Calculated properties

Task: estimate the DFT (r2SCAN) result for Si2Se (space group Cmcm, #63).
Answer: r2SCAN electron-phonon coupling constant λ at a doping of 0.05 electrons per atom 0.39, Allen-Dynes logarithmic average frequency ω_ln for n-type doping of 0.05 carriers per atom, calculated with r2SCAN 17.6 meV, r2SCAN superconducting transition temperature from anisotropic theory with 0.05 added electrons per atom 0.6 K and superconducting critical temperature T_c with 0.05 added electrons per atom in r2SCAN 0.6 K